Simulation summary

Sr<sub>2</sub>MnTeO<sub>6</sub> (I4/m) was studied in r2SCAN+rVV10 (remark: not the ground state), where its volume of the unit cell (20 atoms) equals 256.5 Å³.
ZrAuIn (P-62m) was studied in r2SCAN+rVV10, where its volume of the unit cell equals 183.7 Å³, its number of atoms in the cell equals 9 and its volume per atom equals 20.41 Å³.
CuSc<sub>2</sub>NpO<sub>8</sub> (C2/m) was studied in r2SCAN meta-GGA, where its volume of the unit cell (24 atoms) equals 293.3 Å³.
Within HSE06 hybrid DFT, CoFeO(AsO4) (C2/c) is found to have a volume of the unit cell of 379.2 Å³ and a number of atoms in the cell of 32.
AgGaSeTe (P3m1) was studied in PET-OMat-S (machine-learned potential), where its volume of the unit cell (Z = 1) equals 93.48 Å³ and its volume per atom equals 23.37 Å³.
Nb<sub>3</sub>NiMo<sub>4</sub> (P4/mmm) was studied in DFT (PBEsol), where its volume of the unit cell (8 atoms) equals 123.9 Å³ and its volume per atom equals 15.49 Å³.
Within DFT-LDA, Sn<sub>2</sub>HfGeN<sub>4</sub> (Cm) is found to have a volume of the unit cell (16 atoms) of 239.3 Å³.
YCo2Ga3 (P6/mmm) was studied in r2SCAN meta-GGA, where its volume of the unit cell equals 93.06 Å³ and its number of formula units Z equals 1.
Ga4Al2N5P (P3m1) was studied in DFT (PBE), where its volume of the unit cell (Z = 1) equals 151.7 Å³.
Within MACE-MPA-0 (machine-learned potential), BaSr2Zn3O6 (C2) is found to have a volume of the unit cell of 394.5 Å³ and a number of formula units Z of 2.
MoCo<sub>2</sub>Au<sub>2</sub> (P-3m1) was studied in SevenNet-l3i5 (machine-learned potential), where its volume of the unit cell equals 74.57 Å³ and its number of atoms in the cell equals 5.
Ba<sub>2</sub>IrO<sub>4</sub> (P4/mmm) was studied in r2SCAN meta-GGA, where its volume of the unit cell equals 134.1 Å³ and its number of atoms in the cell equals 7.
Within DFT (PBEsol), CsAgPo (P4/nmm) is found to have a volume of the unit cell of 218.3 Å³ and a number of formula units Z of 2.
Within r2SCAN meta-GGA, Mn<sub>5</sub>Ge<sub>3</sub>C (P6<sub>3</sub>/mcm) is found to have a volume of the unit cell (18 atoms) of 224.8 Å³ and a volume per atom of 12.49 Å³.
LiMgWPd<sub>9</sub> (I4/mmm) was studied in r2SCAN meta-GGA, where its volume of the unit cell (48 atoms) equals 713.0 Å³.
Within DFT (PBEsol), Hf<sub>3</sub>ZrN<sub>2</sub> (Amm2) is found to have a volume of the unit cell of 183.4 Å³ and a number of formula units Z of 2.